First-principles data

Formula  Symmetry  Functional  Result
Cs7CNBr6  Cm, No. 8  r2SCAN  unit cell volume (30 atoms) 1124 Å³
BiGaCd2O6  R3, No. 146  r2SCAN  unit cell volume (hexagonal axes, 30 atoms) 369.0 Å³
chalcopyrite GaAgSe2  -  r2SCAN  volume of the conventional unit cell (16 atoms) 398.0 Å³
AlGa3O6  R3  GFN1-xTB (tight binding)  cell volume V (hexagonal axes) 309.9 Å³; number of formula units Z 3; volume per atom 10.33 Å³